First-principles data

Compound & Symmetry & Case & Functional & Remark & Result \\
\hline
wurtzite ZnSe & No. 186 & Se-on-Zn antisite (Se(Zn)) & r²SCAN with HSE06 band edges & - & no. of unpaired e⁻ (charge +2) 0.00; no. of unpaired e⁻ (charge +1) 1; no. of unpaired e⁻ (charge 0) 0.00; no. of unpaired e⁻ (charge -1) 1; no. of unpaired e⁻ (charge -2) 0.00 \\
tetragonal ThNBr & No. 129 & Th-site vacancy (V(Th)) & r²SCAN+rVV10 with HSE06 band edges & - & no. of unpaired e⁻ (charge +2) 0.00; no. of unpaired e⁻ (charge +1) 1; no. of unpaired e⁻ (charge -4) 0.00 \\
orthorhombic MgTe2O5 & No. 60 & C substituting for O (C(O)), 4c (0, 0.44, 0.25) & r²SCAN with HSE06 band edges & further charges may be stable & no. of unpaired e⁻ (charge +4) 0.00; no. of unpaired e⁻ (charge +2) 0.00; no. of unpaired e⁻ (charge -1) 1; no. of unpaired e⁻ (charge -2) 0.00 \\
double perovskite Sr2NdTaO6 & - & La substituting for Sr (La(Sr)) & r²SCAN with HSE06 band edges & further charges may be stable & no. of unpaired e⁻ (charge +1) 0.00; no. of unpaired e⁻ (charge 0) 1 \\
triclinic K2Au2SnS4 & No. 2 & N substituting for S (N(S)), Wyck. 2i, x/a = 0.28, y/b = 0.41, z/c = 0.78 & r²SCAN+rVV10 with HSE06 band edges & - & no. of unpaired e⁻ (charge +1) 0.00; no. of unpaired e⁻ (charge 0) 1; no. of unpaired e⁻ (charge -1) 0.00 \\
orthorhombic BaSi2O2N2 & No. 60 & N-on-Si antisite (N(Si)) & r²SCAN with HSE06 band edges & - & no. of unpaired e⁻ (charge +1) 0.00; no. of unpaired e⁻ (charge -1) 0.00; no. of unpaired e⁻ (charge -2) 1; no. of unpaired e⁻ (charge -3) 0.00 \\
triclinic K3AlAs2 & No. 2 & Al-on-As antisite (Al(As)), Wyck. 2i, x/a = 0.3, y/b = 0.66, z/c = 0.81 & r²SCAN+rVV10 with HSE06 band edges & - & no. of unpaired e⁻ (charge +1) 1; no. of unpaired e⁻ (charge 0) 2; no. of unpaired e⁻ (charge -1) 1 \\
tetragonal SrSnO3 & - & vanadium substituting for Sn & r²SCAN with HSE06 band edges & - & no. of unpaired e⁻ (charge +1) 0.00; no. of unpaired e⁻ (charge 0) 1; no. of unpaired e⁻ (charge -1) 2 \\
sulvanite-type Cu3TaS4 & No. 215 & Ti substituting for Ta (Ti(Ta)) & r²SCAN with HSE06 band edges & further charges may be stable & no. of unpaired e⁻ (charge +1) 2; no. of unpaired e⁻ (charge -1) 0.00 \\
orthorhombic BaSnS3 & No. 62 & Sn-on-S antisite (Sn(S)), 4c (0.47, 0.25, 0.1) & r²SCAN+rVV10 with HSE06 band edges & - & no. of unpaired e⁻ (charge +4) 0.00; no. of unpaired e⁻ (charge +2) 0.00; no. of unpaired e⁻ (charge +1) 1; no. of unpaired e⁻ (charge 0) 0.00; no. of unpaired e⁻ (charge -1) 1; no. of unpaired e⁻ (charge -2) 0.00 \\
tetragonal BaZrO3 & No. 140 & native Zr interstitial (Zr(i)) & r²SCAN with HSE06 band edges & further charges may be stable & no. of unpaired e⁻ (charge +4) 0.00; no. of unpaired e⁻ (charge +3) 1; no. of unpaired e⁻ (charge 0) 2; no. of unpaired e⁻ (charge -1) 3; no. of unpaired e⁻ (charge -2) 0.00 \\
monoclinic Bi2(SeO3)3 & No. 14 & O-site vacancy (V(O)), 4e site (0.06, 0.05, 0.43) & r²SCAN with HSE06 band edges & further charges may be stable & no. of unpaired e⁻ (charge +2) 0.00; no. of unpaired e⁻ (charge +1) 1; no. of unpaired e⁻ (charge 0) 0.00 \\
monoclinic C6H7NO2S & No. 7 & H-site vacancy (V(H)), Wyckoff site 2a, x = 0.93, y = 0.14, z = 0.53 & r²SCAN+rVV10 with HSE06 band edges & - & no. of unpaired e⁻ (charge +1) 0.00; no. of unpaired e⁻ (charge 0) 1; no. of unpaired e⁻ (charge -1) 0.00 \\
monoclinic Li3SbO4 & No. 13 & C substituting for O (C(O)), Wyckoff site 4g, x = 0.28, y = 0.4, z = 0.51 & r²SCAN with HSE06 band edges & further charges may be stable & no. of unpaired e⁻ (charge +4) 0.00; no. of unpaired e⁻ (charge +2) 0.00; no. of unpaired e⁻ (charge 0) 0.00; no. of unpaired e⁻ (charge -1) 1; no. of unpaired e⁻ (charge -2) 0.00 \\
Na2CaZrSi2O7F2 & P21/c & S on F's site, site 4e at 0.37 0.13 0.99 & r²SCAN with HSE06 band edges & further charges may be stable & no. of unpaired e⁻ (charge +3) 0.00; no. of unpaired e⁻ (charge +1) 0.00; no. of unpaired e⁻ (charge 0) 1; no. of unpaired e⁻ (charge -1) 0.00 \\
AgZnPO4 & P21 & N on O's site, site 2a at 0.23 0.17 0.68 & r²SCAN with HSE06 band edges & further charges may be stable & no. of unpaired e⁻ (charge 0) 1; no. of unpaired e⁻ (charge -1) 0.00 \\